First-principles data

According to HSE06 hybrid DFT, the F-Mg pair (F_O–Mg_Hf) in monoclinic hafnium oxide (P2_1/c, no. 14) has a metastable transition level above valence band (0/-1) of 0.75 eV and a metastable transition level below conduction band (0/-1) of 4.94 eV.